First-principles data

ScSb2S4Br in C2/m | DFT (PBEsol) | volume of the conventional unit cell 367.7 Å³ | number of formula units Z 2
B2 ZnTi in Pm-3m, #221 | DFT (PBEsol) | volume of the conventional unit cell (Z = 1) 29.75 Å³ | volume per atom 14.87 Å³
calcite CaCO3 in R-3c | PBEsol+D3 | volume of the conventional unit cell (hexagonal axes, 30 atoms) 360.0 Å³ | volume per atom 12.00 Å³
AgMg2AlSe4 in I-42m | r2SCAN+rVV10 | volume of the conventional unit cell (16 atoms) 402.6 Å³ | volume per atom 25.16 Å³
NbFeO4 in Cmmm, #65 | PET-OMat-S (machine-learned potential) (remark: not the ground state) | volume of the conventional unit cell (12 atoms) 139.5 Å³
Zn2Ni2LaMg in P-3m1, #164 | r2SCAN meta-GGA | volume of the conventional unit cell (Z = 1) 105.8 Å³ | volume per atom 17.64 Å³
rock-salt MgSe in Fm-3m | r2SCAN meta-GGA | volume of the conventional unit cell 163.4 Å³ | number of formula units Z 4
scheelite-type BaMoO4 in I41/a | r2SCAN meta-GGA | volume of the conventional unit cell 402.5 Å³ | number of formula units Z 4
Nb2Ti2SrO6 in P4/mmm, #123 | r2SCAN+U | volume of the conventional unit cell (Z = 1) 134.6 Å³
SrYFe2O5 in P4/mmm | r2SCAN meta-GGA | volume of the conventional unit cell 110.2 Å³ | number of atoms in the cell 9 | volume per atom 12.24 Å³
hexachlorobenzene (C6Cl6) | r2SCAN+rVV10 | volume of the conventional unit cell (24 atoms) 429.1 Å³
Al2CO in R-3m, #166 | BEEF-vdW | volume of the conventional unit cell (hexagonal axes, 24 atoms) 242.8 Å³ | volume per atom 10.12 Å³
Y3Si2 in P6_3mc, #186 | r2SCAN meta-GGA | volume of the conventional unit cell 1226 Å³ | number of formula units Z 10
ZnO in P6_3mc, #186 | DFT (PBEsol) | volume of the conventional unit cell (16 atoms) 189.6 Å³
Zn3BeS4 in P-4m2, #115 | r2SCAN+D3(BJ) | volume of the conventional unit cell 143.5 Å³ | number of formula units Z 1 | volume per atom 17.94 Å³
Sc2Cd2O in P-3m1 | r2SCAN+rVV10 | volume of the conventional unit cell (Z = 1) 86.55 Å³
Sn4TeS3 in Pm, #6 | optB86b-vdW | volume of the conventional unit cell (8 atoms) 213.8 Å³
zinc-blende GaAs | optB88-vdW | volume of the conventional unit cell 189.2 Å³ | number of atoms in the cell 8 | volume per atom 23.65 Å³
Co4Sr3BaO12 in P1, #1 | r2SCAN+U | volume of the conventional unit cell 250.6 Å³ | number of formula units Z 1 | volume per atom 12.53 Å³
Ti2Hf2ScAuSrBa5O18 in P3m1, #156 | r2SCAN meta-GGA | volume of the conventional unit cell (Z = 1) 423.6 Å³ | volume per atom 14.12 Å³
CuPt2NiSc4 in R-3m, #166 | r2SCAN meta-GGA | volume of the conventional unit cell (hexagonal axes) 410.1 Å³ | number of atoms in the cell 24
LaSi3Ge2 in Imm2 | PET-OMAD-S (machine-learned potential) | volume of the conventional unit cell (12 atoms) 224.7 Å³
Gd3Ni6Si2 in Im-3m | PBE+U | volume of the conventional unit cell (Z = 4) 687.3 Å³
ReF4 in C2/m, #12 | r2SCAN meta-GGA | volume of the conventional unit cell (30 atoms) 444.0 Å³
W4La2Si3GeC2 in I4mm, #107 | r2SCAN+SOC | volume of the conventional unit cell 396.3 Å³ | number of formula units Z 2 | volume per atom 16.51 Å³
phenacite (Be2SiO4) | MS2 | volume of the conventional unit cell (hexagonal axes, 126 atoms) 1106 Å³ | volume per atom 8.780 Å³
SiGe in Pmma, #51 | GFN1-xTB (tight binding) | volume of the conventional unit cell 92.41 Å³ | number of atoms in the cell 4 | volume per atom 23.10 Å³
Mo2MgO4 in Fd-3m, #227 | r2SCAN+SOC | volume of the conventional unit cell (Z = 8) 619.1 Å³
Na2AgPO4 in I-42m | DFT (PBEsol) | volume of the conventional unit cell 217.6 Å³ | number of formula units Z 2 | volume per atom 13.60 Å³
Cu6Ni2Co3Rh in I4/mmm, #139 | MACE-MPA-0 (machine-learned potential) | volume of the conventional unit cell (Z = 2) 284.5 Å³ | volume per atom 11.86 Å³
GaPd3 in P6_3/mmc, #194 | DFT (PBEsol) | volume of the conventional unit cell 115.1 Å³ | number of atoms in the cell 8
GaIn3S4 in P3m1, #156 | r2SCAN+D3(BJ) | volume of the conventional unit cell 200.7 Å³ | number of formula units Z 1 | volume per atom 25.09 Å³